Within HSE06, orthorhombic NaCe₃S₆ (Cmc2₁) is found to have a largest unsigned sphere-projected magnetic moment among cerium sites of 0.67 μ_B and a largest unsigned sphere-projected magnetic moment among sulfur sites of 0.13 μ_B. monoclinic Pb₂CoPuO₆ (C2/m) was studied in HSE06, where its largest unsigned sphere-projected magnetic moment among cobalt sites equals 2.58 μ_B, its largest unsigned sphere-projected magnetic moment among plutonium sites equals 2.16 μ_B and its largest unsigned sphere-projected magnetic moment among oxygen sites equals 0.14 μ_B. Within HSE06, monoclinic WP₄O₁₂ (C2/c) is found to have a largest unsigned sphere-projected magnetic moment among tungsten sites of 0.91 μ_B. monoclinic Co₅O₈ (C2) was studied in HSE06, where its largest unsigned sphere-projected magnetic moment among cobalt sites equals 2.48 μ_B.